DFT results

Pb$_{2}$HgO$_{2}$I$_{2}$ (C2/m)
functional: DFT-LDA
conventional cell volume (Z = 2): 339.2 Å³